Simulation summary

According to PBEsol, sphalerite-type cadmium(II) selenide (temperature: 300) has a κL along the c axis at room temperature from the phonon BTE with PBEsol of 8.49 W/m-K. In experiments on CdSe (hexagonal, P63mc), the thermal conductivity is 6.9 W/(m K) (single crystal, along c).